Computed values

Crystal & Space group & Functional & Remark & B/G ratio & Longitudinal speed of sound [km/s] & S-wave velocity V_S [km/s] & Debye sound velocity v_D [km/s] & T_D [K] & Glass limit of κ_lat [W/(m·K)] \\
\hline
Nb6RhSn & Pm-3 & DFT (r2SCAN) & metallic, and in good metals electrons carry most of the heat & 2.56 & 5.60 & 2.84 & 3.18 & 362 & 0.92 \\